At the r²SCAN+SOC level, electrons in Sr3Al2Ge2 (Immm) (remark: The undoped crystal's own electrons and holes change the coefficient by 10 μV/K or more up to 10²¹ per cm³ at 300 K, up to 10²¹ at 600 K and up to 10²¹ at 900 K, and the second set's often at heavier doping and lower temperature too. Those values hang on the overlap, and on giving electrons and holes the same relaxation time. r2SCAN can close a real gap. HSE06 gives these bands no gap) shows a highest power factor over relaxation time (300 K) of 0.041 ×10¹⁰ W/(m K² s), a highest power factor over relaxation time (600 K) of 0.25 ×10¹⁰ W/(m K² s) and a highest power factor over relaxation time (900 K) of 0.77 ×10¹⁰ W/(m K² s).
According to r2SCAN meta-GGA, the (101) facet of Zn₂SnSiP₄ (I-4, tetragonal) (terminated by a half-occupied layer of Zn, with P beneath) has a mean surface energy of 1.05 J/m² and a mean tensile surface stress averaged over directions of 1.3 N/m.
At the HSE06 hybrid DFT level, P₄O₃S₆ (P2₁/m, monoclinic) shows a theoretical least direct gap of 4.13 eV and a theoretical band gap with spin-orbit coupling of 4.13 eV.
At the r²SCAN+U level, Ti₃VSb₂(PO₄)₆ (R3, rhombohedral) shows a bulk over shear modulus of 1.66, a longitudinal sound speed of 6.11 km/s, a transverse sound speed of 3.53 km/s, a mean sound speed of 3.92 km/s, a Debye temperature of 492 K and a minimum lattice thermal conductivity of 1.3 W/(m K).